According to DFT (r2SCAN), RbLi2YF6 (Pmn21) has a unit cell volume of 245.6 Å³ and a number of formula units Z of 2.
At the rMS-RPBEl level, potassium bismuth disulfide (P-3m1) shows a unit cell volume of 115.2 Å³, a number of formula units Z of 1 and a volume per atom of 28.79 Å³.
At the MACE-MPA-0 (machine-learned potential) level, SrSc2HfO6 (R32) shows a unit cell volume (hexagonal axes) of 386.7 Å³, a number of formula units Z of 3 and a volume per atom of 12.89 Å³.
According to MACE-MPA-0+D3(BJ) (machine-learned potential), ScAlIn2O6 (R3) has a unit cell volume (hexagonal axes) of 341.4 Å³ and a number of atoms in the cell of 30.
At the DFT (r2SCAN) level, GaP3N6 (P-1) shows a unit cell volume (40 atoms) of 430.4 Å³.
According to DFT (r2SCAN), Li3Mg2ZnAs3 (I-4m2) has a unit cell volume (Z = 2) of 336.6 Å³.
At the SevenNet-l3i5+D3(BJ) (machine-learned potential) level, CdZnO2 (R3m) shows a unit cell volume (hexagonal axes) of 171.8 Å³ and a number of formula units Z of 3.
At the hybrid DFT (HSE06) level, VTaP2 (Pmc21) shows a unit cell volume of 116.2 Å³ and a number of formula units Z of 2.
At the DFT (r2SCAN) level, Al2PAs (Pca21) shows a unit cell volume of 320.2 Å³ and a number of formula units Z of 4.
At the r2SCAN+U level, NaMnBr3 (R-3) shows a unit cell volume (hexagonal axes, 30 atoms) of 834.0 Å³.
At the SevenNet-0 (machine-learned potential) level, Ir2RhNiAl4 (P4mm) shows a unit cell volume of 105.8 Å³, a number of formula units Z of 1 and a volume per atom of 13.22 Å³.
According to hybrid DFT (HSE06), GaAl3P2As2 (R3m) has a unit cell volume (hexagonal axes) of 520.4 Å³, a number of formula units Z of 3 and a volume per atom of 21.69 Å³.
At the r2SCAN+rVV10 level, Na2LiAsBr6 (R3) shows a unit cell volume (hexagonal axes) of 839.7 Å³ and a number of formula units Z of 3.
According to vdW-DF-C09, Ba4AsCl5 (Immm) has a unit cell volume of 698.3 Å³ and a number of atoms in the cell of 20.
At the MACE-MPA-0 (machine-learned potential) level, La2GaSi (Pmc21) shows a unit cell volume of 211.0 Å³, a number of atoms in the cell of 8 and a volume per atom of 26.38 Å³.
At the DFT (r2SCAN) level, perovskite CrPuO3 shows a unit cell volume (20 atoms) of 228.0 Å³.